First-principles data

r2SCAN+rVV10 predicts that TlScSe2 (P63/mmc) has a unit cell volume of 207.0 Å³ and a number of atoms in the cell of 8.
r2SCAN+rVV10 predicts that triclinic Cu(SCN)₂ (P1̄) has a cell volume of 116.9 Å³, a number of formula units Z of 1 and a volume per atom of 16.70 Å³.
DFT (r2SCAN) gives hexagonal chromium ruthenium nitride Cr₇RuN₁₆ (P6̄m2) a cell volume V (Z = 1) of 195.4 Å³.
SevenNet-l3i5 (machine-learned potential) predicts that rhombohedral Mg-Zr compound Mg₃Zr₂ (R3̄m) has a unit cell volume (hexagonal axes, 15 atoms) of 353.1 Å³.